compound & space group & functional & remark & result \\
\hline
Cs$_3$K$_3$H$_4$F$_2$ & No. 5 & DFT (r2SCAN) & - & volume of the unit cell 621.7 Å³; number of formula units Z 2; volume per atom 25.90 Å³ \\
Cd$_3$Te$_2$Se & No. 9 & r²SCAN+rVV10 & - & volume of the unit cell 777.4 Å³; number of formula units Z 4 \\
RbHf$_2$AsS$_3$ & No. 8 & r²SCAN+rVV10 & - & volume of the unit cell (Z = 2) 377.4 Å³; volume per atom 26.96 Å³ \\
Mn$_3$Sn & No. 223 & r²SCAN+rVV10 & not the ground state & volume of the unit cell 133.0 Å³; number of formula units Z 2 \\
InAl$_2$GaAsPSb$_2$ & No. 8 & DFT (PBEsol) & - & volume of the unit cell (16 atoms) 421.2 Å³ \\
MnP-type SnPd & - & DFT (PBEsol) & - & volume of the unit cell 151.6 Å³; number of formula units Z 4 \\
ZrTiS4Br4 & C2 & DFT-LDA & - & volume of the unit cell 471.9 Å³; number of formula units Z 2 \\
Ba$_2$SrIrO$_6$ & No. 12 & DFT (PBEsol) & - & volume of the unit cell (Z = 2) 309.0 Å³ \\
Mn$_2$Rh$_3$Zn & No. 65 & DFT (r2SCAN) & - & volume of the unit cell 328.6 Å³; number of formula units Z 4; volume per atom 13.69 Å³ \\
Ti$_2$GeSi$_3$ & No. 21 & PET-OMAD-S (machine-learned potential) & - & volume of the unit cell 341.2 Å³; number of formula units Z 4 \\
YPt$_5$ & No. 216 & DFT (PBEsol) & - & volume of the unit cell 408.9 Å³; number of formula units Z 4; volume per atom 17.04 Å³ \\
CdBiSbF8 & Cm & HSE06+D3(BJ) & - & volume of the unit cell (Z = 2) 340.1 Å³ \\
MgCdSSe & No. 25 & AM05 & - & volume of the unit cell 102.1 Å³; number of atoms in the cell 4 \\
NaAgB$_2$Te$_4$ & No. 97 & DFT (PBE) & - & volume of the unit cell (16 atoms) 393.4 Å³; volume per atom 24.59 Å³ \\
Mg$_4$Te$_3$S & No. 38 & PET-MAD-S 1.6+D3(BJ) (machine-learned potential) & - & volume of the unit cell 501.2 Å³; number of atoms in the cell 16 \\
HfTiV2Ge2 & I4mm & PET-OMat-S (machine-learned potential) & - & volume of the unit cell 191.5 Å³; number of formula units Z 2 \\
BaO$_2$ & No. 225 & DFT (PBEsol) & - & volume of the unit cell (12 atoms) 223.1 Å³; volume per atom 18.59 Å³ \\
I & Cmcm & r²SCAN+rVV10 & - & volume of the unit cell (8 atoms) 332.4 Å³ \\
antiperovskite Sc$_3$BIn & - & optB88-vdW & - & volume of the unit cell (5 atoms) 101.9 Å³ \\
ScGaAl$_2$N$_4$ & No. 8 & PET-OMat-S (machine-learned potential) & - & volume of the unit cell 190.4 Å³; number of formula units Z 2 \\
HgBe4Se5 & P3 & r²SCAN+rVV10 & - & volume of the unit cell (Z = 6) 1154 Å³ \\
CsHf$_2$Rh$_8$Sb$_2$ & No. 123 & DFT (r2SCAN) & - & volume of the unit cell 258.3 Å³; number of formula units Z 1 \\
Ba2CdSb2 & Cmc21 & DFT (r2SCAN) & - & volume of the unit cell (Z = 4) 771.0 Å³ \\
DyMoB$_4$ & No. 55 & DFT (r2SCAN) & - & volume of the unit cell (Z = 4) 253.0 Å³; volume per atom 10.54 Å³ \\